Calculated properties

1. FeSc(AsO4)2 (I-4m2): r2SCAN+U and HSE06 frequency ω of the strongest infrared-active mode 767 1/cm, absolute infrared intensity of the most intense band 3530 km/mol, total IR intensity 10574 km/mol, highest longitudinal-optic (LO) polar mode frequency 962 1/cm